Calculated properties

At the r²SCAN level, EuTcO3 (space group I4/mcm, No. 140) shows a volume of the unit cell of 245.4 Å³ and a number of atoms in the cell of 20.
At the revPBE level, AgZrS2 (space group R3m) shows a unit cell volume (hexagonal axes) of 242.0 Å³, a number of formula units Z of 3 and a volume per atom of 20.17 Å³.
At the PBE level, YSc2InN4 (space group Pmm2, No. 25) shows a unit cell volume of 101.2 Å³ and a number of atoms in the cell of 8.
According to SevenNet-0 (machine-learned potential), CsRu2AsP (space group Cmcm) has a volume of the conventional unit cell of 481.8 Å³, a number of atoms in the cell of 20 and a volume per atom of 24.09 Å³.
At the r²SCAN+D4 level, As2TeSe6 (space group C2/m, No. 12) shows a volume of the conventional unit cell (Z = 2) of 439.2 Å³.
At the r²SCAN+U level, NiPtGeO5 (space group P21/c) shows a unit cell volume of 320.3 Å³ and a number of atoms in the cell of 32.
According to HSE06, TiPtSi (space group P6_3mc, No. 186) has a unit cell volume of 91.18 Å³, a number of formula units Z of 2 and a volume per atom of 15.20 Å³.
At the PBEsol level, Hf3TaCu4 (space group P4/mmm, No. 123) shows a unit-cell volume of 126.7 Å³ and a number of formula units Z of 1.
According to r²SCANh, Cu16Cd7PdO32 (space group I-4, No. 82) has a unit cell volume of 1175 Å³ and a number of atoms in the cell of 112.
At the MACE-MPA-0 (machine-learned potential) level, TaRuN (space group P4/nmm, No. 129) (remark: doubtful: it relaxed to a cell whose proportions differ from the given one's by over 8%) shows a unit cell volume (Z = 2) of 73.96 Å³ and a volume per atom of 12.33 Å³.
At the HSE06 level, RbBiO3 (space group R-3, No. 148) shows a volume of the conventional unit cell (hexagonal axes) of 549.3 Å³ and a number of formula units Z of 6.
At the HSE06 level, PbCd3S2Se2 (space group R3m, No. 160) shows a cell volume (hexagonal axes) of 705.3 Å³ and a number of atoms in the cell of 24.
At the r²SCAN level, TiNbC2 (space group R3m, No. 160) shows a unit cell volume (hexagonal axes, 12 atoms) of 131.4 Å³ and a volume per atom of 10.95 Å³.
According to PBEsol, CoNiCuAl3 (space group Amm2, No. 38) has a unit cell volume (Z = 2) of 143.9 Å³.
According to r²SCAN, AuCd2InS4 (space group I-42m, No. 121) has a volume of the conventional unit cell (Z = 2) of 396.5 Å³.
According to LDA, diamond-cubic Ge (space group Fd-3m) has a unit-cell volume of 178.0 Å³ and a number of atoms in the cell of 8.
According to rVV10, As2Sb2Te2Se (space group P21/m) has a unit cell volume (Z = 2) of 409.5 Å³.
At the PBEsol level, Fe2NiPb (space group F-43m, No. 216) shows a cell volume V (Z = 4) of 220.6 Å³ and a volume per atom of 13.79 Å³.
At the r²SCANh level, Hf7Sn3O20 (space group Pc, No. 7) shows a unit cell volume (Z = 2) of 694.8 Å³.
At the LDA level, B3NPAs (space group P3m1, No. 156) shows a unit-cell volume (6 atoms) of 61.25 Å³.
At the r²SCAN level, Au (space group Fm-3m) shows a unit cell volume of 70.28 Å³ and a number of atoms in the cell of 4.
At the PET-OMAD-S (machine-learned potential) level, Nb4Ga3 (space group P6/mmm, No. 191) shows a unit-cell volume (7 atoms) of 112.9 Å³.
According to HSE06, TaMnIr2 (space group P4/mmm, No. 123) (remark: doubtful: it relaxed to a cell whose proportions differ from the given one's by over 8%) has a cell volume (Z = 1) of 60.22 Å³ and a volume per atom of 15.06 Å³.
According to PBEsol, Be2SnPbSb4 (space group I-4, No. 82) has a volume of the conventional unit cell of 449.3 Å³, a number of atoms in the cell of 16 and a volume per atom of 28.08 Å³.
At the PBEsol level, InAlPSb (space group R3m, No. 160) shows a unit cell volume (hexagonal axes) of 324.1 Å³ and a number of formula units Z of 3.
At the r²SCAN level, Zr5GaCd2 (space group I4/mcm, No. 140) shows a volume of the unit cell of 685.7 Å³ and a number of formula units Z of 4.
According to r²SCAN, Zn2Mn3Cr4GeSe3S5 (space group P31m, No. 157) has a volume of the conventional unit cell (Z = 1) of 315.9 Å³.
At the PBEsol level, rock-salt PbTe (space group Fm-3m, No. 225) shows a cell volume (8 atoms) of 267.3 Å³ and a volume per atom of 33.42 Å³.
According to PBEsol, Rb2NaRhI2Br4 (space group C2/m, No. 12) has a unit cell volume of 681.3 Å³ and a number of atoms in the cell of 20.
At the r²SCAN level, RuAsSe (space group P2_1/c, No. 14) shows a unit cell volume of 211.9 Å³ and a number of atoms in the cell of 12.
According to LC-ωPBE, glaserite-type Cs3NaMo2O8 has a unit cell volume of 291.5 Å³ and a number of atoms in the cell of 14.
According to r²SCAN, anatase TiO2 (space group I4_1/amd, No. 141) has a unit cell volume of 137.5 Å³, a number of atoms in the cell of 12 and a volume per atom of 11.46 Å³.